First-principles data

When Sr4SbAsO (space group I4mm, tetragonal) is calculated with at 0 K, r²SCAN+rVV10, the maximum rij^S is 1.61 pm/V, the maximum clamped electro-optic figure of merit n³r is 29.8 pm/V and the clamped n³r/ε in the optimal direction (ε parallel to the applied field) is 2.07 pm/V.
When rhombohedral BiAlO3 (space group R3c, rhombohedral) is calculated with at 0 K, r²SCAN, the maximum rij^S is 21.15 pm/V, the clamped n³r/ε in the optimal direction (ε parallel to the applied field) is 6.42 pm/V and the maximum clamped electro-optic figure of merit n³r is 265.5 pm/V.
We ran at 0 K, r²SCAN+rVV10 on CsKTlAsS3 (space group P1, triclinic) and found that its maximum rij^S is 7.80 pm/V, its n³r^S in the optimum orientation is 71.3 pm/V and its highest ratio of constant-strain n³r to relative permittivity along the field is 7.44 pm/V.
When Cd(OH)Br (space group R3m, rhombohedral) is calculated with at 0 K, r²SCAN+rVV10, the maximum rij^S is 8.05 pm/V, the maximum clamped electro-optic figure of merit n³r is 56.8 pm/V and the clamped n³r/ε in the optimal direction (ε parallel to the applied field) is 8.30 pm/V.
We ran at 0 K, r²SCAN+rVV10 on RbNaAsH (space group P3m1, trigonal) and found that its maximum rij^S is 4.62 pm/V, its maximum clamped electro-optic figure of merit n³r is 43.1 pm/V and its clamped n³r/ε in the optimal direction (ε parallel to the applied field) is 5.57 pm/V.
We ran at 0 K, r²SCAN on NaGeNbO5 (space group Cc) and found that its maximum rij^S is 29.81 pm/V, its n³r^S in the optimum orientation is 244.6 pm/V and its highest ratio of constant-strain n³r to relative permittivity along the field is 10.57 pm/V.
When RaBaN2H2 (space group P4mm) is calculated with at 0 K, PBEsol, the maximum rij^S is 14.70 pm/V, the maximum clamped electro-optic figure of merit n³r is 169.4 pm/V and the highest ratio of constant-strain n³r to relative permittivity along the field is 8.00 pm/V.
We ran at 0 K, PBEsol on Cs3V5O14 (space group P31m, trigonal) and found that its maximum rij^S is 13.19 pm/V, its maximum clamped electro-optic figure of merit n³r is 113.9 pm/V and its highest ratio of constant-strain n³r to relative permittivity along the field is 5.24 pm/V.